| Compound | Symmetry | Theory | Energy of formation [eV/atom] |
|---|---|---|---|
| orthorhombic CsNaHg2S3 | Pmm2, no. 25 | r2SCAN+rVV10 | -0.7 |
| Sr6GaGe | Amm2 | DFT (r2SCAN) | -0.3 |